BaMg₂O₃ (space group Cmc2₁, #36) by derived from HSE06, and from the study of self-trapping (r²SCAN, with the carrier's self-interaction removed), with any spin-orbit correction → calculated energy gap, corrected for any spin-orbit coupling, minus the depth of the self-trapped hole (STH) state measured from the VBM 3.57 eV
CdF₂₃Mg₈Na₇O (space group P1, #1) by derived from HSE06, and from the study of self-trapping (r²SCAN+rVV10, with the carrier's self-interaction removed), with any spin-orbit correction → calculated energy gap, corrected for any spin-orbit coupling, minus the depth of the self-trapped hole (STH) state measured from the VBM 1.82 eV
Ba₃O₅Ti (space group I4/mcm, #140) by derived from HSE06, and from the study of self-trapping (r²SCAN, with the carrier's self-interaction removed), with any spin-orbit correction → calculated energy gap, corrected for any spin-orbit coupling, minus the depth of the self-trapped hole (STH) state measured from the VBM 2.90 eV
F₇H₂K₃Mg₃ (space group P4/mmm, #123) by derived from HSE06, and from the study of self-trapping (r²SCAN, with the carrier's self-interaction removed), with any spin-orbit correction → calculated energy gap, corrected for any spin-orbit coupling, minus the depth of the self-trapped hole (STH) state measured from the VBM 2.01 eV